Q: What does r2SCAN+U give for kagome-staircase nickel orthovanadate?
A: The cell volume V (52 atoms) is 555.9 Å³ and the volume per atom is 10.69 Å³.

Q: What does r²SCAN give for SnTiO3 (Amm2)?
A: The cell volume V (Z = 2) is 126.6 Å³.